DFT results

Ti2Ge3Si (Pmma) was studied in r2SCAN, where its thermal expansion at 300 K (a) equals 9.6 ppm/K, its thermal expansion at 300 K (b) equals 12.0 ppm/K and its thermal expansion at 300 K (c) equals 10.8 ppm/K.
When Ta5Si3 (I4/mcm) is measured, the linear thermal expansion coefficient is 5.5 10⁻⁶/K (T2, along a, 293 to 1273 K) and the linear thermal expansion coefficient is 8 10⁻⁶/K (T2, along c, 293 to 1273 K). alpha-pentatantalum trisilicide was studied in r2SCAN, where its thermal expansion at 300 K (a) equals 5.3 ppm/K, its thermal expansion at 300 K (b) equals 5.3 ppm/K and its thermal expansion at 300 K (c) equals 6.7 ppm/K.